First-principles data

Formula	Symmetry	Case	Functional	Remark	Result
tetragonal Ga₃Ir₄Fe	P4/mmm, no. 123	-	r²SCAN	-	average interband dielectric loss factor ε″ over the 800–2500 nm band 22
trigonal YGeTaO₆	P312, no. 149	(0001)-plane biaxial strain: -3%	r²SCAN	doubtful	conduction-band effective mass 0.79 m_e
La4GeAs2	I-42d	-	r2SCAN+rVV10	-	bulk elastic modulus 63 GPa
orthorhombic GaCo₂La₂	Immm, no. 71	-	r²SCAN	-	elastic stiffness constant C11 109 GPa; elastic stiffness constant C12 36.7 GPa; elastic stiffness constant C13 53.4 GPa; elastic stiffness constant C22 83.7 GPa; elastic stiffness constant C23 33.1 GPa; elastic stiffness constant C33 80.7 GPa
Li2ZnW2O8	P-1	-	r²SCAN	-	energy above the ground-state hull 0.0 meV/atom; crystal binding energy relative to isolated atoms 5.62 eV atom⁻¹; crystal density 7.03 g/cc; formation energy E_f calculated with spin–orbit coupling (SOC) -2.286 eV atom⁻¹
hexagonal FeZr₆Hf₂	P-62m, no. 189	-	r²SCAN	-	occupation n_5d per Hf atom 3.1; centre of gravity of the occupied Hf 5d states with respect to the Fermi energy -1.52 eV; occupation n_4d per Zr atom 3.1; centre of gravity of the occupied Zr 4d states with respect to the Fermi energy -1.61 eV; occupation n_3d per Fe atom 6.9; centre of gravity of the occupied Fe 3d states with respect to the Fermi energy -1.85 eV
rhombohedral ZnAgPdLa	R3m, no. 160	-	r²SCAN	-	absorptive part of the interband relative permittivity at 0.5 eV 57; absorptive part of the interband relative permittivity at 0.75 eV 40; absorptive part of the interband relative permittivity at 1 eV 35; absorptive part of the interband relative permittivity at 1.25 eV 22; absorptive part of the interband relative permittivity at 1.5 eV 16; absorptive part of the interband relative permittivity at 2 eV 10
hexagonal Zn₃V	P6₃/mmc, no. 194	-	PET-OMat-S (machine-learned potential)	-	minimum optical phonon frequency ω_min at the Γ point (imaginary modes negative) 93.92 cm^-1
triclinic C₇H₉N₂NaO₆	P-1, no. 2	hole transport	HSE06 with spin–orbit coupling	-	Seebeck coefficient at 600 K and a carrier concentration of 1e+18 cm⁻³ 739 μV K⁻¹; Seebeck coefficient at 600 K and a carrier concentration of 1e+19 cm⁻³ 540 μV K⁻¹; Seebeck coefficient at 600 K and a carrier concentration of 1e+20 cm⁻³ 341 μV K⁻¹; Seebeck coefficient at 600 K and a carrier concentration of 1e+21 cm⁻³ 136 μV K⁻¹
monoclinic Bi₄Sn₂AuNi	P2₁/m, no. 11	-	r2SCAN+rVV10	-	crystal density 10.38 g/cc; formation energy ΔEcp relative to the most competing phases 57 meV/atom; crystal binding energy relative to isolated atoms 3.28 eV atom⁻¹; Fermi-level density of states 0.44 per eV per atom
L12 Pd₃V	-	uniaxial [001] strain of +4.5%, laterally clamped	LDA	doubtful	⟨vF⟩ 1.969 10⁵ m/s
monoclinic Ba₃Ge₂As₄	C2/c, no. 15	-	HSE	-	computed band gap 1.18 eV